First-principles data

rhombohedral Cd2 S3 Se2 Zn3 (space group R3m, rhombohedral) by PET-OMat-S (machine-learned potential) -> unit cell volume (hexagonal axes) 716.3 Å³, number of formula units Z 3, volume per atom 23.88 Å³
trigonal O9 Pb1 Sr3 Zr2 (space group P-3m1, trigonal) by MACE-MPA-0 (machine-learned potential) -> unit cell volume 226.0 Å³, number of formula units Z 1
Hf2MoPt (space group Fm-3m) by r2SCAN meta-GGA -> unit cell volume (16 atoms) 284.8 Å³, volume per atom 17.80 Å³
tetragonal ordered PbZr0.5Ti0.5O3 (space group I4/m, tetragonal) by r2SCAN meta-GGA -> unit cell volume 262.8 Å³, number of atoms in the cell 20, volume per atom 13.14 Å³
trigonal ordered Ga0.75Al0.25N (space group P3m1, trigonal) by RPBE -> unit cell volume 94.25 Å³, number of atoms in the cell 8
rhombohedral Eu1 Pb1 Te2 (space group R-3m, rhombohedral) by DFT (PBE) -> unit cell volume (hexagonal axes, 12 atoms) 427.5 Å³
monoclinic Au1 In1 (space group Pm, monoclinic) by DFT (PBEsol) -> unit cell volume 210.2 Å³, number of atoms in the cell 10
trigonal Te by DFT-LDA -> unit cell volume (3 atoms) 94.27 Å³
CsZnPS4 (space group I-4) by PET-OMat-S+D3(BJ) (machine-learned potential) -> unit cell volume 410.7 Å³, number of formula units Z 2
hexagonal B6 Mg1 Sc2 (space group P6/mmm, hexagonal) by r2SCAN meta-GGA -> unit cell volume 89.00 Å³, number of atoms in the cell 9
CsO2Cl (space group Cmcm) by AM05 -> unit cell volume 392.8 Å³, number of atoms in the cell 16
tetragonal Mg1 S2 Sn1 (space group P4/mmm, tetragonal) by rVV10 -> unit cell volume (4 atoms) 88.99 Å³, volume per atom 22.25 Å³